DFT results

compound & symmetry & system & functional & remark & result \\
\hline
rubidium iron plutonium oxide (Rb$_{2}$FePu$_{3}$O$_{12}$) & C2/m, No. 12 & - & r2SCAN shifted to the HSE06 gap & - & index of refraction at 8° to the a-axis for a wavelength of 589 nm 2.52; refractive index at 589 nm for light polarized nearly perpendicular to the ab plane 2.60; real part of the refractive index for E ∥ b at 589 nm 3.06 \\
rubidium potassium ruthenium bromide (RbKRuBr$_{6}$) & C2, No. 5 & - & r2SCAN+rVV10 & - & CBM effective mass 23.00 mₑ \\
PdPtAg intermetallic & P3m1, No. 156 & - & DFT (r2SCAN) & - & maximum ρλ over the transport axes 11.5 ×10⁻¹⁶ Ω m² \\
C$_{22}$H$_{24}$Cd$_{2}$N$_{10}$O$_{12}$S$_{2}$ & P$\bar{1}$, No. 2 & - & hybrid DFT (HSE06) & - & calculated band gap 4.53 eV \\
Hf2Mo2C3Si & P3m1 & Fe substituting for Mo (site 3 of 4), 8.33% Fe & DFT (r2SCAN) & - & unit-cell edge length a 3.186 angstrom; c-axis length 22.81 angstrom; average nearest-neighbor distance at the 3-coordinate dopant site 1.899 angstrom; ΔV$_{atom}$/V$_{atom}$ -0.894 % \\
Nb$_{6}$PtGa intermetallic & Pm$\bar{3}$, No. 200 & - & DFT (r2SCAN) & - & spontaneous magnetization 0.085 T; Fermi-level spin polarization 18 % \\
VMn$_{5}$Ga$_{2}$ intermetallic & I4/mmm, No. 139 & - & DFT (r2SCAN) & - & mass density 6.74 g cm⁻³ \\
sodium thorium arsenide (Na$_{2}$ThAs$_{2}$) & P$\bar{3}$m1, No. 164 & under biaxial strain of +2.4% in the (11$\bar{2}$0) plane, other dimensions fixed & DFT (PBEsol) & without LO-TO splitting & highest phonon wavenumber at q = 0 (without LO–TO splitting) 185 cm-1 \\
Cs$_{2}$TeAt$_{6}$ & Fm$\bar{3}$m, No. 225 & - & r2SCAN+rVV10 & - & d$_{NN}$(Te–At) 3.05 angstrom; d$_{NN}$(Cs–At) 4.23 angstrom \\
wurtzite ZnTe & P63mc & electrons & PBEsol on HSE06 bands + spin-orbit coupling & - & carrier drift mobility in the a direction at room temperature 1300 cm²/Vs; 300 K charge-carrier drift mobility parallel to the c-axis 1400 cm²/Vs \\
zirconium iron silicide (ZrFe$_{5}$Si$_{3}$) & P2$_{1}$/m, No. 11 & - & DFT (r2SCAN) & - & highest magnetic moment on any atom 2.51 μB; spontaneous magnetization 0.41 T; absolute DOS spin polarization at E$_{F}$ 17 %; energy by which FM order is favored over the best competing order -25 meV per magnetic atom \\
Bi$_{4}$TeS$_{5}$ & C2/m, No. 12 & - & r2SCAN+rVV10 & - & B$_{0}$ 28 GPa \\
Ca$_{5}$SeS$_{4}$ & C2/m, No. 12 & - & DFT (r2SCAN) & - & energy separation between the two highest valence bands 0.00 eV \\
I-42d AgAlTe2(110) on F-43m SiC(110) & - & - & r2SCAN+rVV10 with HSE06 band edges & - & ΔE$_{v}$ (film relative to the substrate) 0.848 eV; ΔE$_{c}$ (film relative to the substrate) 0.586 eV \\
ZnCo3F8 & C222 & - & r2SCAN+U and HSE06 & - & position of the strongest infrared absorption band 354 cm-1; intensity of the strongest IR band 740 km/mol; sum of IR intensities 2465 km/mol; highest polar longitudinal optical phonon frequency 512 cm-1 \\
neodymium iridium hydride (NdIrH$_{6}$) & R$\bar{3}$m, No. 166 & - & DFT (r2SCAN) & - & mean Bader charge on neodymium atoms 2.07 e; mean Bader charge on iridium atoms -0.02 e; mean Bader charge on hydrogen atoms -0.34 e \\
BaAg$_{2}$SiTe$_{2}$Se$_{2}$ & C2, No. 5 & - & r2SCAN+rVV10 & - & volume 28.6 Å3/atom \\
Co$_{2}$HoIn & Pmma & (001) facet, In termination above Ho & DFT (r2SCAN) & 4f moments left out & local magnetic moment of the topmost Co atoms 1.76 μB \\
La3Mg3Ir2In & P-62m & - & DFT (r2SCAN) & - & density of states at the Fermi level with spin-orbit coupling 0.68 per eV per atom \\
Al$_{3}$BN$_{4}$ & P$\bar{4}$3m, No. 215 & -0.5% biaxial strain parallel to (110) & DFT-LDA & - & relative permittivity ε$_{r}$ (electronic contribution, averaged over directions) 4.782; orientationally averaged refractive index in the long-wavelength limit 2.187 \\
Ba$_{2}$Fe$_{2}$OSe$_{2}$F$_{2}$ & I4/mmm, No. 139 & - & DFT (r2SCAN) & - & √⟨u²⟩ per Cartesian component for Ba at 298 K 0.092 angstrom; √⟨u²⟩ per Cartesian component for Fe at 298 K 0.104 angstrom; √⟨u²⟩ per Cartesian component for O at 298 K 0.103 angstrom; √⟨u²⟩ per Cartesian component for Se at 298 K 0.090 angstrom; √⟨u²⟩ per Cartesian component for F at 298 K 0.107 angstrom \\
Gd$_{5}$Ga$_{3}$ intermetallic & P4/ncc, No. 130 & - & DFT (r2SCAN) & - & mean Bader charge on gadolinium atoms 1.10 e; mean Bader charge on gallium atoms -1.84 e \\
magnesium cadmium zinc oxide (Mg$_{6}$CdZnO$_{8}$) & P4/mmm, No. 123 & - & DFT (r2SCAN) & without LO-TO splitting & highest phonon wavenumber at q = 0 (without LO–TO splitting) 629 cm-1 \\
Dy2Ni2Te & P-6m2 & - & DFT (r2SCAN) & - & volume 22.6 Å3/atom \\
WFe$_{5}$ intermetallic & F$\bar{4}$3m, No. 216 & - & DFT (r2SCAN) & - & electronic density of states at the Fermi level N(E$_{F}$) 0.94 per eV per atom \\
zinc gallium aluminum selenide (Zn$_{3}$GaAlSe$_{6}$) & R3, No. 146 & - & DFT (r2SCAN) & - & E_above_hull 22 meV/atom; cohesive energy E$_{c}$ 3.21 eV/atom; mass density 4.83 g cm⁻³ \\
NaCaPS$_{4}$ & P2$_{1}$/m, No. 11 & - & r2SCAN shifted to the HSE06 gap & - & refractive index n (λ → ∞) 2.09; optical dielectric constant 4.38; index of refraction at 589 nm 2.16; birefringence in the long-wavelength limit 0.046; double refraction for 589 nm light 0.055; Abbe number 22 \\
V$_{2}$O$_{3}$(SO$_{4}$)$_{2}$ & P2$_{1}$/c, No. 14 & - & DFT (r2SCAN) & - & calculated lowest direct bandgap 2.51 eV \\
KAlSeTe & I212121 & +1.2% uniaxial strain along [010] & DFT (PBEsol) & without LO-TO splitting & highest phonon wavenumber at q = 0 (without LO–TO splitting) 371 cm-1 \\
Ta$_{2}$NbPt intermetallic & P4/mmm, No. 123 & - & PET-OMat-S (machine-learned potential) & - & lowest zone-center optical phonon frequency (negative if imaginary) 71.61 cm-1 \\
MgV3Fe8 & R3m & - & DFT (r2SCAN) & doubtful & heat of formation 0.06 eV/atom \\
tungsten manganese phosphide (WMnP) & Pnma, No. 62 & - & DFT (r2SCAN) & - & maximum ρλ over the transport axes 29.7 ×10⁻¹⁶ Ω m² \\